Simulation summary

According to G0W0 from HSE06 with spin-orbit coupling, BeGeSb₂ in I-42d has a signed inversion gap at the G0W0 level (negative when bands are inverted) of 0.97 eV and a class margin from G₀W₀ quasiparticle energies of 0.97 eV.

At the G0W0 from HSE06 with spin-orbit coupling level, rock-salt SnSe in Fm-3m shows a signed inversion gap at the G0W0 level (negative when bands are inverted) of -0.45 eV, a class margin from G₀W₀ quasiparticle energies of 0.45 eV and a lasting inversion energy from one-shot GW of 0.00 eV.

According to G0W0 from HSE06 with spin-orbit coupling, Na₂Mg₃Pb₂ in C2/m has a signed inversion gap at the G0W0 level (negative when bands are inverted) of -0.48 eV, a class margin from G₀W₀ quasiparticle energies of 0.48 eV and a lasting inversion energy from one-shot GW of -0.48 eV.

At the G0W0 from HSE06 with spin-orbit coupling level, GeSb₄Te₆S in P-3m1 shows a signed inversion gap at the G0W0 level (negative when bands are inverted) of 0.07 eV, a class margin from G₀W₀ quasiparticle energies of 0.07 eV and a lasting inversion energy from one-shot GW of 0.07 eV.